The (100) surface of MgAuZn2 [I-4m2] (6.1 Å film) was studied in r2SCAN+SOC (remark: doubtful: it includes the strain energy of another functional's geometry), where its specific surface energy equals 1.03 J/m^2.